First-principles data

We ran DFT-PBEsol on tetragonal Mo2NbTa (P4/mmm) and found that its θ_D from elastic constants is 362.8 K.

When face-centered cubic zirconium is calculated with optB88-vdW, the θ_D from elastic constants is 257.6 K. When Zr (P63/mmc) is measured, the Debye temperature is 290 K (calorimetric, low-temperature limit).

We ran DFT-PBEsol on cubic Cl3FLi4 (Pm-3m) and found that its θ_D from elastic constants is 467.6 K.

We ran DFT-PBEsol on MgGeN2 (R3m) (+1.5% biaxial strain in the (0001) plane) and found that its θ_D from elastic constants is 575.7 K.

We ran DFT-PBEsol on tetragonal cesium bifluoride and found that its θ_D from elastic constants is 184.9 K.

We ran DFT-PBEsol on TaMoN (R3m) and found that its θ_D from elastic constants is 368.9 K.

When ZrNi2Si2 (Fmmm) is calculated with PET-OMAD-S (machine-learned potential), the θ_D from elastic constants is 449.6 K.

When tetragonal NbW2 (I4/mmm) is calculated with DFT-PBEsol, the θ_D from elastic constants is 367.7 K.

We ran DFT-PBEsol on TiAl3-type Pd3Tl and found that its θ_D from elastic constants is 247.2 K.

We ran DFT-PBEsol on trigonal AlGa2N3 (P3m1) and found that its θ_D from elastic constants is 682.9 K.

When rhombohedral N2NbTi (R3m) is calculated with DFT-PBEsol, the θ_D from elastic constants is 491.3 K.

We ran DFT-PBEsol on VWCS (R3m) and found that its θ_D from elastic constants is 442.2 K.

We ran DFT-PBEsol on wurtzite boron nitride and found that its θ_D from elastic constants is 1905 K. When it is measured, the Debye temperature is 1460 K (w-BN (wurtzite)).

We ran DFT-PBEsol on WZ indium phosphide and found that its θ_D from elastic constants is 291.0 K. In the lab, InP (F-43m) shows a Debye temperature of 425 K.

When cubic F3IRb4 (Pm-3m) is calculated with PET-OMAD-S (machine-learned potential), the θ_D from elastic constants is 175.9 K.

We ran DFT-r2SCAN on trigonal AlNiRh (P3m1) and found that its θ_D from elastic constants is 467.8 K.

We ran DFT-PBEsol on hexagonal AuRu (P-6m2) and found that its θ_D from elastic constants is 268.4 K.

When tetragonal C2HfTi (P4/mmm) is calculated with DFT-PBEsol, the θ_D from elastic constants is 657.1 K.

We ran DFT-PBEsol on fcc palladium and found that its θ_D from elastic constants is 288.2 K. Measurements on it find a Debye temperature of 275 K (fcc, 298 K, calorimetric).

When cubic AlCuTiW (F-43m) is calculated with DFT-PBEsol, the θ_D from elastic constants is 295.5 K.

We ran DFT-PBEsol on cubic BrF3Na4 (Pm-3m) and found that its θ_D from elastic constants is 346.6 K.

We ran DFT-PBEsol on AlB2-type hafnium diboride and found that its θ_D from elastic constants is 726.6 K. In experiments on it, the Debye temperature is 499 K (calorimetric, low-temperature heat capacity).

We ran DFT-PBEsol on defect chalcopyrite zinc gallium selenide (I-4) and found that its θ_D from elastic constants is 258.0 K.

We ran MACE-MPA-0 (machine-learned potential) on monoclinic AlGa2In2Sb5 (Cm) and found that its θ_D from elastic constants is 214.8 K.

We ran DFT-PBEsol on L10 AuCu and found that its θ_D from elastic constants is 215.3 K.

When rock-salt LuS (Fm-3m) is calculated with PBEsol+D3(BJ), the θ_D from elastic constants is 308.4 K.

When hexagonal SrGa2 (strontium digallide) (P6/mmm) is calculated with DFT-PBEsol, the θ_D from elastic constants is 293.9 K.

We ran DFT (LDA) on hexagonal AsCsSn (P63mc) and found that its θ_D from elastic constants is 188.3 K.

We ran PET-OMat-S (machine-learned potential) on trigonal Mo3N8W5 (P-3m1) (remark: doubtful: the cells may differ in a second way, such as a distortion that only some of them made, so their differences needn't come from the stated change) and found that its θ_D from elastic constants is 622.4 K.

When rhombohedral CdK4Sb2 (R-3m) is calculated with DFT (LDA), the θ_D from elastic constants is 142.1 K.

When cubic Cl4KNa3 (Pm-3m) is calculated with PET-OMAD-S (machine-learned potential), the θ_D from elastic constants is 284.0 K.

We ran vdW-DF on rhombohedral ZnSiN2 (zinc silicon nitride) (R3m) and found that its θ_D from elastic constants is 645.3 K.